Calculated properties

1. LaPt4In6 [I-42m]: r2SCAN+rVV10 net moment 0.00 μB per formula unit
2. Co₂Cu₂Ni₃ [C2/m]: GGA-PBEsol (remark: another spin order may be lower) net moment 4.71 μB per formula unit
3. CuO₁₃TaTi₅ [Cm]: HSE06 net moment 0.00 μB per formula unit
4. CaCrN₄Nb₂ [Cmcm]: r²SCAN net moment 0.00 μB per formula unit
5. AcRu₃Th₂ [Pmmn]: r²SCAN net moment 0.00 μB per formula unit
6. Pb2Ti3O8 [C2/m]: r2SCAN+rVV10 net moment 0.00 μB per formula unit
7. O₆PbTi₂Zr [P4/mmm]: GGA-PBE (remark: another spin order may be lower) net moment 1.36 μB per formula unit
8. Ca₆H₂O₁₉Si₆ xonotlite [P-1]: r²SCAN net moment 0.00 μB per formula unit